Calculated properties

Q: What does r2SCAN+U give for the (11-3) face of monoclinic AlCrO6Y2 (P2_1/c) (O termination above 3 O)?
A: The outer atoms move out from slab middle (O) is -0.23 Å.

Q: What does r2SCAN+rVV10 give for C3H9Br2N (P21/c)?
A: The electron density of states mass is 4.0 m_e, the effective density of conduction states at 300 K is 2e+20 per cm³, the distance to the next conduction band is 0.00 eV, the hole mass is 8.2 m_e, the hole density of states mass is 13 m_e and the effective density of valence states at 300 K is 1.2e+21 per cm³.

Q: What does HSE12 give for tetragonal Ba4Bi2O (I4mm) (lattice parameters set to Sr4Bi2O values)?
A: The calculated band gap is 0.94 eV.

Task: estimate the r²SCAN result for orthorhombic AgAu2Ca (Cmcm).
Answer: unscreened plasma energy of free electrons 5.70 eV, least unscreened plasma energy over polarisations 5.39 eV, lowest plasmon 11.05 eV, plasmonic quality −ε1/ε2 at 633 nm 1.4, sunlight absorbed by an opaque piece 26 % and daylight through a 10 nm film 38 %

Task: estimate the r²SCAN result for tetragonal Co3Fe13 (P4/mmm).
Answer: resistivity times mean free path along worst axis 11.0 ×10⁻¹⁶ Ω m² and spin polarisation of current 67 %

Q: What does r²SCAN give for TaNb6Rh2 (C2/m)?
A: The reflectance (450 nm) is 59 %, the reflectance (550 nm) is 68 %, the reflectance (633 nm) is 71 % and the reflectance (650 nm) is 71 %.

Q: What does HSE give for the (01-12) surface of GaAl7O12 (R-3) (ending in half a plane of O over 4 O and GaAl3, from the bulk band edges)?
A: The surface ionization energy is 9.70 eV.

Q: What does r2SCAN+rVV10 give for Pm-3m LaPb3(100) on Fm-3m TiN(100)?
A: The work of separation is 1.16 J/m², the shortest distance across is 2.73 Å and the contact potential is 0.527 eV.

Q: What does HSE give for orthorhombic H7K3Ru (Fmm2)?
A: The calculated least direct gap is 4.13 eV and the calculated band gap with spin-orbit coupling is 4.08 eV.

Q: What does r²SCAN give for Ti5Ir4In (P4/mmm)?
A: The shear modulus is 86.8 GPa, the Young's modulus is 225 GPa, the Poisson ratio is 0.29, the density is 11.8 g/cm³, the hydrostatic bulk modulus is 181 GPa and the universal anisotropy index is 0.28.

Task: estimate the MN12-SX result for tetragonal MoRh (P4/mmm) (under biaxial strain of -2.4% in the (001) plane, other dimensions fixed).
Answer: calculated band gap 0.00 eV
Experiment gives unstrained MoRh (phase not stated) a band gap of 0 eV (a metal, no gap).

Q: What does r2SCAN+rVV10 give for CoPt(001)/hexagonal La(0001)?
A: The work of separation is 3.93 J/m², the shortest distance across is 2.71 Å and the contact potential is 1.88 eV.

Q: What does r2SCAN+U give for triclinic AgCu2F8Ru (P-1)?
A: The volume is 13.1 Å³/atom.

Q: What does r²SCAN give for tetragonal PdPt2 (I4/mmm)?
A: The unscreened plasma energy of free electrons is 7.64 eV, the least unscreened plasma energy over polarisations is 7.51 eV, the plasmonic quality −ε1/ε2 at 633 nm is 1.1, the sunlight absorbed by an opaque piece is 21 %, the daylight through a 10 nm film is 19 % and the width of hyperbolic range is 0.00 eV.

Q: What does r2SCAN with HSE06 band edges give for a Ca antisite on the Ta site in monoclinic Ca4O9Ta2 (P2_1/c) (4e (0.33, 0.51, 0.16))?
A: The transition level above valence band (+3/+2) is 1.34 eV, the transition level below conduction band (+3/+2) is 4.23 eV, the transition level above valence band (-1/-3) is 2.26 eV and the transition level below conduction band (-1/-3) is 3.32 eV.

Task: estimate the r²SCAN result for rhombohedral Cu2MgO4 (R3m).
Answer: mean phonon frequency (Cu) 243 cm-1, mean phonon frequency (Mg) 352 cm-1 and mean phonon frequency (O) 424 cm-1